DFT results

Within r2SCAN+SOC, Y₆Pd₂LiAg₃ (I4mm, no. 107) is found to have a formation enthalpy of -0.47 eV per atom.